DFT results

| formula | symmetry | functional | real part of the relative permittivity at 633 nm | ε2 at 633 nm |
|---|---|---|---|---|
| ScHfTi | #63 | r2SCAN | 4.7 | 27 |
| CaCo2P2 | #164 | r2SCAN | -5.0 | 17 |
| YScIn2 | #225 | r2SCAN | -1.4 | 24 |
| Zr2Co2Au | #127 | r2SCAN | 6.3 | 25 |
| Ag5Al | Cm | r2SCAN | -21 | 11 |
| Zr2Zn2In | P4/mbm | r2SCAN | 5.3 | 19 |
| CaSc2Ag3 | #123 | r2SCAN | -3.2 | 6.9 |
| ZrCuP | I4/mmm | r2SCAN | 5.6 | 17 |
| IrCuZn2 | #139 | r2SCAN | -10 | 20 |
| W2Ni5Pt5 | #12 | r2SCAN | -0.95 | 42 |
| Sc3Hf | #44 | r2SCAN | 3.5 | 22 |
| Fe2Co3 | #139 | r2SCAN | -1.9 | 16 |
| Zr3PdPt2In2Ga | #38 | r2SCAN | 11 | 32 |
| Y8C3O | #166 | r²SCAN+rVV10 | 0.78 | 8.2 |
| In2Bi | #63 | r²SCAN+rVV10 | -18 | 28 |
| LiAg5Br8 | #82 | r²SCAN+rVV10 | 1.8 | 0.76 |